Computed values

We ran r²SCAN+rVV10 on BiAs2Te3I3 (P31m) and found that its net moment is 0.00 μB per formula unit.
When VF2 (Fm-3m) is calculated with GGA-PBEsol (remark: another spin order may be lower), the magnetic moment is 3.0 μB/formula unit.